First-principles data

According to DFT (PBEsol), the cadmium magnesium sulfide Cd3MgS4 (Cmmm) has a conventional cell volume of 307.8 Å³ and a number of atoms in the cell of 16. At the GFN1-xTB (tight binding) level, Ge3Si7 (Imm2) shows a unit cell volume of 453.9 Å³, a number of formula units Z of 2 and a volume per atom of 22.69 Å³. At the DFT-LDA level, 2H-tungsten disulfide (P63/mmc) shows a unit-cell volume (6 atoms) of 101.4 Å³. At the PBE+U level, the bismuth nickel gallium oxide Bi2Ni2Ga2O9 (Pbam) shows a unit-cell volume (Z = 2) of 399.0 Å³. At the r2SCAN+U level, Fe12O13 (P-1) shows a unit cell volume (Z = 1) of 259.0 Å³. At the DFT (r2SCAN) level, the actinium plutonium oxide AcPuO5 (Immm) shows a unit cell volume (Z = 2) of 250.0 Å³. At the PET-OMat-S (machine-learned potential) level, Au5Sn intermetallic (C2/m) shows a cell volume V of 227.6 Å³ and a number of atoms in the cell of 12. At the DFT (r2SCAN) level, the lutetium beryllium oxide Lu2BeO4 (P21/m) shows a unit cell volume of 172.9 Å³ and a number of atoms in the cell of 14. According to DFT (r2SCAN), CoRhIr (P3m1) has a unit cell volume of 39.42 Å³, a number of formula units Z of 1 and a volume per atom of 13.14 Å³. At the r2SCAN+rVV10 level, HgP2N4 (Ama2) shows a unit cell volume (28 atoms) of 317.5 Å³ and a volume per atom of 11.34 Å³. At the DFT (r2SCAN) level, the lanthanum gold nitride La4Au2N (Cmce) shows a unit-cell volume of 773.9 Å³ and a number of atoms in the cell of 28. At the EAM (force field) level, NiCu2 intermetallic (Immm) shows a unit cell volume of 69.15 Å³ and a number of atoms in the cell of 6. According to DFT (r2SCAN), the lithium osmium oxide Li7OsO6 (P1) has a volume of the conventional unit cell of 122.5 Å³ and a number of atoms in the cell of 14. At the DFT (r2SCAN) level, Tl2TeS3 (Pnma) shows a unit-cell volume of 691.2 Å³ and a number of formula units Z of 4. According to r2SCAN+rVV10, Sc5Pt4Zn intermetallic (P4/mmm) has a conventional cell volume of 176.1 Å³, a number of atoms in the cell of 10 and a volume per atom of 17.61 Å³. According to DFT (r2SCAN), TiTa14Ru intermetallic (Cmmm) has a unit cell volume of 564.2 Å³ and a number of atoms in the cell of 32. At the r2SCAN+rVV10 level, Ge2SiSe6 (I-42d) shows a unit-cell volume (36 atoms) of 954.7 Å³. At the SCAN level, the gallium aluminum phosphide GaAl4P5 (I-4m2) shows a unit-cell volume (20 atoms) of 407.7 Å³. At the PBE+D4 level, BiSb3Se2S4 (Cm) shows a unit cell volume (Z = 2) of 500.9 Å³ and a volume per atom of 25.05 Å³. According to DFT (PBEsol), linzhiite (iron disilicide) has a unit-cell volume of 36.65 Å³ and a number of atoms in the cell of 3. According to hybrid DFT (HSE06), Mg7Ge2Bi2 (P-4m2) has a unit cell volume (11 atoms) of 284.1 Å³ and a volume per atom of 25.83 Å³. At the DFT (r2SCAN) level, Sc9Ru4Rh3 (Pm-3m) shows a conventional cell volume (Z = 1) of 273.3 Å³ and a volume per atom of 17.08 Å³. According to hybrid DFT (HSE06), BaSn3O4 (P-62c) has a unit cell volume of 312.6 Å³ and a number of atoms in the cell of 16. According to r2SCAN+rVV10, chalcopyrite CdSnAs2 (I-42d) has a volume of the conventional unit cell (Z = 4) of 447.6 Å³. At the DFT (PBEsol) level, Ti2AuCu intermetallic (P4mm) shows a conventional cell volume (4 atoms) of 60.47 Å³. According to HISS, Hf3CoNi2Al3 intermetallic (P-62m) has a cell volume V (9 atoms) of 137.3 Å³. According to PET-MAD-S 1.6 (machine-learned potential), BePb4SSe4 (I4mm) has a volume of the unit cell of 555.5 Å³ and a number of formula units Z of 2. At the DFT (PBE) level, Rb2Th2O5 (C2/m) shows a volume of the unit cell (18 atoms) of 389.2 Å³. At the DFT (PBEsol) level, rhodium monoboride (P-6m2) shows a unit cell volume (Z = 1) of 20.45 Å³. According to rev-vdW-DF2, IrPt3 intermetallic (P4/mmm) has a volume of the conventional unit cell of 60.72 Å³ and a number of formula units Z of 1. According to DFT (PBEsol), zircon-type ZrSiO4 has a cell volume of 262.2 Å³ and a number of formula units Z of 4. At the DFT (r2SCAN) level, Hf2Zr2Zn2In5 intermetallic (Pm) shows a cell volume V (Z = 1) of 226.7 Å³.